| formula | space group | method | result |
|---|---|---|---|
| orthorhombic perovskite MgTiO<sub>3</sub> | Pnma | vdW-DF2 | conventional cell volume 208.9 Å³; number of formula units Z 4 |
| Nb<sub>5</sub>MoN<sub>6</sub> | P-6m2 | PET-OMat-S (machine-learned potential) | conventional cell volume 131.4 Å³; number of formula units Z 1; volume per atom 10.95 Å³ |
| LuHf2IrGeAs | Pmmn | r2SCAN meta-GGA | conventional cell volume 236.3 Å³; number of formula units Z 2 |
| Ga<sub>2</sub>AlPS<sub>3</sub> | Cm | TM | conventional cell volume (14 atoms) 294.0 Å³ |